{"formula": "intermetallic PtHg4", "sg": "#229", "xc": "HSE06+SOC", "thermoelectric power of the undoped crystal at 300 K [μV/K]": 18, "thermoelectric power of the undoped crystal at 600 K [μV/K]": 33, "thermoelectric power of the undoped crystal at 900 K [μV/K]": 41}
{"formula": "monoclinic InVO4", "sg": "C2/m", "xc": "r2SCAN", "static εr": 9.6}
{"formula": "dimanganese trisulfate (Mn2(SO4)3)", "sg": "#148", "case": "for T = 600 K", "xc": "r2SCAN+U", "median group speed of heat-conducting phonon modes [km s⁻¹]": 3.1}
{"formula": "cobalt tin nitride (Co6Sn2N)", "sg": "#225", "xc": "r2SCAN", "atomic volume [Å^3/atom]": 11.7}
{"formula": "MnGa(AsO4)2", "sg": "C2/c", "xc": "HSE06", "atomic volume [Å^3/atom]": 15.8}
{"formula": "ZrCuZn2", "sg": "Cmcm", "xc": "r2SCAN", "plasma frequency ωp [eV]": 4.04, "vF,rms [×10⁵ m/s]": 4.42, "ρλ [×10⁻¹⁶ Ω m²]": 14.1, "lowest plasma frequency ωp [eV]": 3.47, "maximum plasma frequency [eV]": 4.41, "ρ0λ along the best axis [×10⁻¹⁶ Ω m²]": 12.2}
{"formula": "intermetallic Ba3Au2Zn4", "sg": "#12", "xc": "r2SCAN", "maximum ρλ over the transport axes [×10⁻¹⁶ Ω m²]": 18.3}
{"formula": "half-Heusler IrZrAs", "xc": "r2SCAN", "maximum phonon wavenumber [cm-1]": 258, "zone-center wavenumber νLO of the highest longitudinal mode [cm-1]": 238, "DOS-weighted average phonon frequency ωav [cm-1]": 168, "Debye temperature from the first moment of the phonon density of states [K]": 323, "width of the largest phonon bandgap [cm-1]": 17, "energy of zero-point lattice vibrations [meV per atom]": 31.3}
{"formula": "ZrCo4Sn", "sg": "F-43m", "xc": "r2SCAN", "ε2 at 0.5 eV excluding the intraband (Drude) term": 39, "ε2 at 0.75 eV excluding the intraband (Drude) term": 34, "ε2 at 1 eV excluding the intraband (Drude) term": 50, "ε2 at 1.25 eV excluding the intraband (Drude) term": 45, "ε2 at 1.5 eV excluding the intraband (Drude) term": 43, "ε2 at 2 eV excluding the intraband (Drude) term": 32}
{"formula": "orthorhombic YFO", "observed": "size of the birefringence = 0.034 (single crystal, n_a - n_b, light along c, wavelengths 1100-1800 nm; later compensator data somewhat smaller, polarization rotation spectrum)", "xc": "PBEsol", "remark": "of the electrons alone, at long wavelengths", "n": 3.85, "linear birefringence": 0.348}
{"formula": "intermetallic Ag2Au3Zn7", "sg": "#10", "xc": "r2SCAN", "ε2 at 0.5 eV excluding the intraband (Drude) term": 53, "ε2 at 0.75 eV excluding the intraband (Drude) term": 21, "ε2 at 1 eV excluding the intraband (Drude) term": 20, "ε2 at 1.25 eV excluding the intraband (Drude) term": 23, "ε2 at 1.5 eV excluding the intraband (Drude) term": 25, "ε2 at 2 eV excluding the intraband (Drude) term": 24}
{"formula": "scandium iridium zinc germanide (Sc3IrZn3Ge2)", "sg": "#189", "xc": "PBEsol+SOC", "SC gap [meV]": 0.036, "London length λL [nm]": 77, "coherence length [nm]": 1400, "γ (with electron-phonon mass enhancement) [mJ/(K² mol of formula units)]": 15, "N(EF) for both spins [per eV per atom]": 0.52, "unscreened plasma energy ħω_pl [eV]": 3.0}